Computed values

Calculations on Ba2SiO4 (I4/mmm) with r2SCAN0 yield a unit-cell volume (14 atoms) of 192.2 Å³ and a volume per atom of 13.73 Å³.
Calculations on TiCu2 (I4/mmm) with r²SCAN yield a cell volume (Z = 2) of 79.08 Å³.
Calculations on rhombohedral Ag1 Rh1 Se2 (R3m) with r2SCANh yield a volume of the conventional unit cell (hexagonal axes, Z = 3) of 248.4 Å³ and a volume per atom of 20.70 Å³.
With r²SCAN, we obtain for GeTe2 (C2/c) a cell volume V (12 atoms) of 457.2 Å³ and a volume per atom of 38.10 Å³.
With r²SCAN, we obtain for orthorhombic Co4 Fe5 Si3 (Imm2) a cell volume of 259.4 Å³ and a number of atoms in the cell of 24.
Calculations on tetragonal Br5 Pu2 Rb1 (I4/mcm) with r2SCAN+rVV10 yield a unit cell volume of 972.5 Å³ and a number of atoms in the cell of 32.
With r²SCAN, we obtain for cubic Be1 Cd3 Se4 (P-43m) a unit cell volume of 204.0 Å³ and a number of formula units Z of 1.
Calculations on orthorhombic Mo1 N2 V1 (Pmm2) with r²SCAN yield a volume of the conventional unit cell (4 atoms) of 37.20 Å³.
With r²SCAN, we obtain for tetragonal Au1 Sr4 Zn1 (P4/mmm) a unit-cell volume (Z = 1) of 219.5 Å³.
With r²SCAN, we obtain for tetragonal Bi1 Er5 Pt2 (I4/mcm) a unit-cell volume of 804.8 Å³, a number of atoms in the cell of 32 and a volume per atom of 25.15 Å³.
With r2SCAN+U+rVV10, we obtain for hexagonal Br3 Cr1 (P6_3/mcm) a conventional cell volume (Z = 2) of 222.6 Å³.
With r²SCAN, we obtain for cubic Bi1 O8 Pd6 (Fm-3m) a volume of the conventional unit cell (Z = 4) of 896.4 Å³.
With r²SCAN, we obtain for orthorhombic Co1 Ga4 Mg1 (Pmma) a volume of the conventional unit cell (12 atoms) of 188.9 Å³.
With r²SCAN, we obtain for triclinic La4 O13 Si4 (P-1) a unit cell volume (Z = 2) of 616.6 Å³.
Calculations on B2 ScMg (Pm-3m) with DFT-LDA yield a volume of the conventional unit cell of 43.30 Å³, a number of atoms in the cell of 2 and a volume per atom of 21.65 Å³.
Calculations on BaFI (F-43m) with GGA-PBEsol yield a unit cell volume (12 atoms) of 425.4 Å³.
Calculations on Pd4TeSe7 (R3) with r²SCAN yield a volume of the unit cell (hexagonal axes) of 750.4 Å³ and a number of atoms in the cell of 36.
With GGA-PBEsol, we obtain for In2SbAs (P-4m2) a unit cell volume of 125.6 Å³, a number of formula units Z of 1 and a volume per atom of 31.39 Å³.
With r²SCAN, we obtain for Ca4Au5Ga3 (Cm) a unit cell volume (24 atoms) of 519.1 Å³.
Calculations on rhombohedral Co1 Cu6 (R-3) with r²SCAN yield a cell volume (hexagonal axes, Z = 3) of 241.2 Å³ and a volume per atom of 11.48 Å³.
Calculations on monoclinic S3 Se1 Ti1 Zr1 (Cm) with HSE06+D3(BJ) yield a volume of the unit cell of 243.1 Å³ and a number of atoms in the cell of 12.
Calculations on trigonal Nb1 S1 Se1 (P-3m1) with PBE+D3(BJ) yield a unit cell volume (6 atoms) of 119.4 Å³ and a volume per atom of 19.89 Å³.
With GGA-PBEsol, we obtain for hexagonal Ge6 Hf1 Ni6 (P6/mmm) a unit-cell volume (13 atoms) of 169.9 Å³.
With r2SCAN+rVV10, we obtain for cubic Co1 Mo1 (Pm-3m) (remark: not the ground state; doubtful) a volume of the conventional unit cell (Z = 1) of 26.79 Å³ and a volume per atom of 13.40 Å³.